HSE06 run on Sc2Pd3Pt [R-3m] finished: bulk modulus = 156 GPa
r²SCAN with HSE06 band edges run on Ba2Y(CO3)2F3 [Pbcn], O vacancy, site 8d at 0.2 0.12 0.86 (remark: further charges may be stable) finished: trap level E_t − E_v (1-/2-) = 6.76 eV, trap depth E_c − E_t (1-/2-) = 0.60 eV
r²SCAN run on Bi4Ta2O11 [P-1] finished: hole mass m_h at 11° off the b-axis = 2.5 m₀, effective mass of holes at an angle of 17° to [1−11] = 8.9 m₀, m_h at 25° to the (100) plane normal = 14 m₀
r²SCAN run on Ho2PdGe6 [Amm2] finished: electric field gradient V_zz at Pd = -3.61 ×10²¹ V/m², η_Q(Pd) = 0.21, absolute value of the nuclear quadrupole coupling constant of palladium = 57.6 MHz, highest zero-field quadrupole resonance frequency of the Pd nuclei = 17.1 MHz